Calculations on BaB4O6F2 in P21/c with r2SCAN shifted to the HSE06 gap yield a refractive index along the b axis at 589 nm of 1.54, a refractive index for 589 nm light polarised at an angle of 7° to the a-axis of 1.60 and a refractive index at 589 nm for light polarized nearly perpendicular to the ab plane of 1.61.
Calculations on CsGeTaS5 in P-1 (+2.4% biaxial strain in the (001) plane) with r2SCAN yield a calculated lowest direct band-gap energy E_dir of 1.518 eV.
With r2SCAN+rVV10, we obtain for R-3m Y2C(0001) on C2/m TaTe2(20-1) an ideal work of separation (W_sep) of 2.54 J/m², a closest atomic contact across the interface of 3.06 Å and a contact potential difference of -1.07 eV.
With r2SCAN, we obtain for Au3 Sr2 in Immm a Sr 4d contribution to N(E_F) in states per eV per Sr atom of 0.51 and an Au 5d contribution to N(E_F) in states per eV per Au atom of 0.048.
With an optimally tuned hybrid (PBE-based), we obtain for ZrSi26C27 in F-43m a tuned amount of Fock exchange in the short range of 19.3 % and a spread of the Wannier function used for tuning of 2.89 Å².
With HSE06 + SOC, we obtain for p-type transport in Bi4 O11 Ta2 in P-1 a S (600 K, doping 1e+18 cm⁻³) of 755 μV K⁻¹, a S (600 K, doping 1e+19 cm⁻³) of 556 μV K⁻¹, a S (600 K, doping 1e+20 cm⁻³) of 358 μV K⁻¹ and a S (600 K, doping 1e+21 cm⁻³) of 157 μV K⁻¹.
Calculations on Sr4Bi2O in I4mm with r2SCAN+rVV10 yield a theoretical density of 5.95 g/cm^3, a formation energy with respect to competing phases of -72 meV per atom and a cohesive energy per atom of 3.97 eV per atom.
Calculations on Ni6GeAs in P4/mmm with r2SCAN yield a Ni–Ni nearest-neighbor distance of 2.49 Å, a Ni–As nearest-neighbor distance of 2.50 Å and a Ni–Ge nearest-neighbor distance of 2.50 Å.
Calculations on In5 Ni1 Pd6 in Immm with r2SCAN yield a Ni 3d contribution to N(E_F) in states per eV per Ni atom of 1.19, a Pd 4d contribution to N(E_F) in states per eV per Pd atom of 0.21, an In 5s contribution to N(E_F) in states per eV per In atom of 0.078 and an In 5p contribution to N(E_F) in states per eV per In atom of 0.29.
With HSE06, we obtain for the (102) surface of MgZn3Te4 in I-42m (ending in MgZn3Te4 over MgZn3Te4, from the bulk band edges) a conduction band minimum below the vacuum level of 3.36 eV.
With r2SCAN+U, we obtain for Cr1 Ge2 O6 in P4_2/mnm a theoretical density of 5.78 g/cm^3 and a formation energy with respect to competing phases of 27 meV per atom.
With r2SCAN + SOC, we obtain for p-type transport in K5 Te3 in I4/m (remark: The undoped crystal's own electrons and holes change the coefficient by 10 μV/K or more up to 10¹⁹ per cm³ at 300 K, up to 10²¹ at 600 K and up to 10²¹ at 900 K, and the second set's often at heavier doping and lower temperature too. Those values, of which some even have their sign reversed, hang on the gap, and on giving electrons and holes the same relaxation time. r2SCAN usually makes a gap too narrow. HSE06 gives these bands a gap of 0.75 eV; The holes are so heavy that they may hop rather than move in bands, which the calculation assumes) a S (900 K, doping 1e+18 cm⁻³) of -211 μV K⁻¹, a S (900 K, doping 1e+19 cm⁻³) of -215 μV K⁻¹, a S (900 K, doping 1e+20 cm⁻³) of -238 μV K⁻¹ and a S (900 K, doping 1e+21 cm⁻³) of 5 μV K⁻¹.